First-principles data

formula & space group & system & method & remark & result \\
\hline
ZnGa2Te4 & P-42m & holes & r2SCAN + SOC & The undoped crystal's own electrons and holes change the coefficient by 10 μV/K or more up to 10¹⁸ per cm³ at 900 K, and the second set's often at heavier doping and lower temperature too. Those values hang on the gap, and on giving electrons and holes the same relaxation time. r2SCAN usually makes a gap too narrow. HSE06 gives these bands a gap of 1.08 eV & maximum PF/τ at room temperature 7.2 ×10¹⁰ W/(m K² s); maximum PF/τ at 600 K 25 ×10¹⁰ W/(m K² s); maximum PF/τ at 900 K 49 ×10¹⁰ W/(m K² s) \\
half-Heusler YNiBi & - & holes & HSE06 + SOC & - & max. power factor/τ (Seebeck magnitude ≥ 100 μV/K, T = 900 K) 20 ×10¹⁰ W/(m K² s) \\
Ba3Sb2O6 & P-1 & electron carriers & r2SCAN + SOC & - & maximum PF/τ at room temperature 6.9 ×10¹⁰ W/(m K² s); maximum PF/τ at 600 K 7.6 ×10¹⁰ W/(m K² s); maximum PF/τ at 900 K 9.3 ×10¹⁰ W/(m K² s) \\
MgHgTe2 & I-42d & electron carriers & r2SCAN + SOC & - & maximum PF/τ at room temperature 1.3 ×10¹⁰ W/(m K² s); maximum PF/τ at 600 K 3.7 ×10¹⁰ W/(m K² s); maximum PF/τ at 900 K 11 ×10¹⁰ W/(m K² s) \\